Simulation summary

| crystal | theory | unit cell volume [Å³] | number of formula units Z | volume per atom [Å³] |
|---|---|---|---|---|
| post-perovskite magnesium metasilicate | r²SCAN | 162.4 | 4 | 8.120 |